We ran r2SCAN + spin-orbit coupling on hole carriers in Ba2S6ScTa (P21/c) (remark: The undoped crystal's own electrons and holes change the coefficient by 10 μV/K or more up to 10¹⁹ per cm³ at 900 K, and the second set's often at heavier doping and lower temperature too. Those values, of which some even have their sign reversed, hang on the gap, and on giving electrons and holes the same relaxation time. r2SCAN usually makes a gap too narrow. HSE06 gives these bands a gap of 1.47 eV) and found that its Seebeck coefficient at 600 K (doping 1e+18 per cm³) is 765 μV/K, its Seebeck coefficient at 600 K (doping 1e+19 per cm³) is 568 μV/K, its Seebeck coefficient at 600 K (doping 1e+20 per cm³) is 370 μV/K and its Seebeck coefficient at 600 K (doping 1e+21 per cm³) is 182 μV/K. We ran r2SCAN+rVV10 on La2SeSn (R-3m) and found that its density is 6.17 g/cm³, its energy above competing phases is 43 meV/atom, its cohesive energy is 5.23 eV/atom and its states at Fermi level is 0.30 per eV per atom. We ran r2SCAN+U on Mg3MnNi3O8 (R-3m) (at 600 K) and found that its cubic forces at classical thermal displacements percent of harmonic is 21, its four phonon percent of heat carrying phonons scattering is 7 and its tunnelling percent of conductivity is 12. When β-Ga2O3(100) covered by ScSi is calculated with r2SCAN with HSE06 band edges (remark: this method failed its lab check), the electron barrier is -0.02 eV and the hole barrier is 4.21 eV. We ran DFT-r2SCAN on Na2HfO3 (C2/m) and found that its formation energy is -2.8 eV per atom. When monolayer BiOBr in contact with ZrSiTe is calculated with r2SCAN+rVV10, the unrelaxed work of separation is 0.218 J/m², the spacing is 3.588 Å, the work function of the contact is 4.905 eV and the change of vacuum level on adding the sheet is -0.045 eV. When Heusler Pd2HfSn (Fm-3m) is calculated with DFT-r2SCAN, the reflectance (450 nm) is 37 %, the reflectance (550 nm) is 50 %, the reflectance (633 nm) is 53 % and the reflectance (650 nm) is 53 %. We ran DFT-r2SCAN on Ca2O16Ti7 (R-3) and found that its mean Bader basin volume (Ca) is 11.3 Å³, its mean Bader basin volume (Ti) is 6.9 Å³ and its mean Bader basin volume (O) is 11.8 Å³. When TaW (Fd-3m) is calculated with DFT-r2SCAN, the plasma frequency is 7.86 eV, the rms Fermi velocity is 7.39 ×10⁵ m/s and the resistivity times mean free path is 6.43 ×10⁻¹⁶ Ω m². We ran DFT-r2SCAN on NiSc3 (Immm) and found that its interband ε2 (3 eV) is 11 and its interband ε2 (5 eV) is 5.5. When Ga4Sr (I4/mmm) is calculated with DFT-r2SCAN, the phonon-limited resistivity at 300 K is 19 μΩ cm. We ran DFT-r2SCAN on Ge2PbSi2 (Imm2) (on the lattice of SnGe2Si2) and found that its lowest optical phonon at the zone centre (negative if imaginary) is 35.34 cm⁻¹. We ran r2SCAN+U on Fe2O5Sr (Amm2) and found that its magnetic moment is 0.0 μB per atom. We ran DFT-r2SCAN on langasite-type Ga5La3O14Zr and found that its electron Frohlich coupling is 2.95, its electron polaron binding is 136 meV, its electron polaron mass is 0.87 m_e and its mean longitudinal polar phonon is 44 meV. When ZrBe (Cmcm) is calculated with DFT-r2SCAN, the interband ε2 (3 eV) is 10 and the interband ε2 (5 eV) is 8.6. We ran r2SCAN+rVV10 on C20H14F4I2N4O2 (P-1) and found that its electrons per atom (filled shells, C 2p) is 2.6, its band centre from the valence band top (filled shells, C 2p) is -5.29 eV, its electrons per atom (filled shells, H 1s) is 0.7, its band centre from the valence band top (filled shells, H 1s) is -5.98 eV, its electrons per atom (filled shells, O 2p) is 4.7 and its band centre from the valence band top (filled shells, O 2p) is -3.14 eV. When CLa2Mn2Si2 (C2/m) is calculated with BEEF-vdW (remark: doubtful: it includes the strain energy of another functional's geometry), the formation energy is -0.5 eV per atom. We ran r2SCAN+rVV10 on K2PuSnTe4 (P2/m) and found that its theoretical band gap is 0.0 eV. We ran DFT-r2SCAN on Ag2O7P2Pd (C2/c) and found that its electronic permittivity is 3.78, its ionic permittivity is 4.75, its refractive index is 1.94, its birefringence is 0.074, its reflectance below the gap is 0.103 and its electronic polarisability is 19.1 Å³ per formula unit. When C2NiY (Amm2) is calculated with DFT-r2SCAN, the theoretical band gap is 0.0 eV. When an Ag substitutional on Cd (AgCd) in stannite-type CdCu2SiTe4 (1 in 4) is calculated with DFT-PBEsol, the theoretical widest gap near the Fermi level is 0.383 eV and the theoretical gap between filled and empty levels is 0.000 eV. We ran PET-MAD-S 1.6+D3(BJ) (machine-learned potential) on Br3Cs2FH2 (Fmm2) and found that its formation energy is -1.6 eV per atom. When LiSScTe (P3m1) (on the lattice of LiLuSTe) is calculated with DFT-HSE06, the lowest optical phonon at the zone centre (negative if imaginary) is 109.2 cm⁻¹. We ran DFT-HSE06 on CrCuO6Sb (P42nm) and found that its theoretical band gap is 1.6 eV.